DFT results

compound & symmetry & system & functional & result \\
\hline
Ag₂AlGaS₄ & I4̄2m & - & DFT (PBEsol) & B_0 74 GPa \\
Ba2Fe2Rh2BiAs3 & C2 & - & DFT (PBEsol) & minimum optical phonon frequency ω_min at the Γ point (imaginary modes negative) 58.95 cm-1 \\
C14 TiCr₂ & P6₃/mmc & - & AM05 & elastic tensor component C33 312 GPa; elastic tensor component C44 62.1 GPa; elastic tensor component C66 94.5 GPa \\
Pt₇GaGe₂ & I4/mmm & - & DFT (r2SCAN) & elastic stiffness C11 274 GPa; elastic stiffness C12 194 GPa; elastic stiffness C13 186 GPa; elastic stiffness C33 244 GPa; elastic stiffness C44 57.9 GPa; elastic stiffness C66 103 GPa \\
La5MgGa4 & P4/mmm & - & DFT (r2SCAN) & elastic stiffness C11 69.3 GPa; elastic stiffness C12 38.2 GPa; elastic stiffness C13 40.9 GPa; elastic stiffness C33 64.6 GPa; elastic stiffness C44 38.3 GPa; elastic stiffness C66 33.7 GPa \\
SbNO & I2₁2₁2₁ & - & DD-r2SCANH & calculated E_g^dir 4.050 eV \\
TiVN₂ & C2/m & +1.5% axial strain in the [001] direction & CHGNet 0.3.0 (machine-learned potential) & strain energy 0.789 meV atom⁻¹; uniaxial stress (tension positive) 1.841 GPa \\
NaAsI₄ & C2/c & - & r2SCAN+rVV10 & energy above the ground-state hull 41 meV atom⁻¹; atomization energy per atom 2.25 eV/atom; density ρ 4.54 g/cm3; formation energy with SOC -0.572 eV/atom \\